DFT results

compound & symmetry & method & remark & result \\
\hline
Ba5Sr2 & R-3m & r2SCAN & - & cell volume V (hexagonal axes) 1318 Å³; number of atoms in the cell 21 \\
NbNi14Sb & P4/mmm & r2SCAN & - & volume of the conventional unit cell (Z = 1) 182.9 Å³ \\
Ba2CaO2I2 & I4/mmm & r²SCAN+rVV10 & - & cell volume (Z = 2) 375.1 Å³ \\
T′-La2PdO4 & I4/mmm & PET-OMat-S (machine-learned potential) & - & cell volume (Z = 2) 210.0 Å³; volume per atom 15.00 Å³ \\
Ru3Rh & Pm-3m & PBEsol & - & unit cell volume (4 atoms) 53.55 Å³ \\
rock-salt TaC & - & r²SCAN+rVV10 & - & unit cell volume 88.85 Å³; number of atoms in the cell 8; volume per atom 11.11 Å³ \\
TlAgTe2 & I-4m2 & AM05 & - & cell volume V 226.4 Å³; number of atoms in the cell 8; volume per atom 28.30 Å³ \\
CaAgZn & Ima2 & r2SCAN & - & unit cell volume (12 atoms) 260.9 Å³; volume per atom 21.74 Å³ \\
RbAuBr3 & C2/m & r²SCAN+rVV10 & - & volume of the unit cell 648.8 Å³; number of atoms in the cell 20 \\
Ba3BiO5 & P2_1 & r²SCAN+rVV10 & - & unit-cell volume (Z = 4) 703.1 Å³ \\
LuTlSe2 & R-3m & PBEsol & - & volume of the conventional unit cell (hexagonal axes, 12 atoms) 321.9 Å³; volume per atom 26.83 Å³ \\
La3Y3Bi3Te2Se & Cm & HSE06 & - & unit cell volume 757.9 Å³; number of formula units Z 2 \\
PbTaNbO6 & P1 & PBEsol & doubtful: it relaxed to a cell whose proportions differ from the given one's by over 8% & volume of the unit cell (9 atoms) 132.6 Å³ \\
AuSnSb & Pbca & PET-OMAD-S (machine-learned potential) & - & unit-cell volume 592.5 Å³; number of atoms in the cell 24 \\
HfMnNiZn2Ge4 & P3m1 & r2SCAN & - & volume of the unit cell (72 atoms) 1304 Å³; volume per atom 18.11 Å³ \\
C8H6BrN3O2 & P-1 & PET-MAD-S 1.6+D3(BJ) (machine-learned potential) & - & volume of the conventional unit cell 432.1 Å³; number of formula units Z 2 \\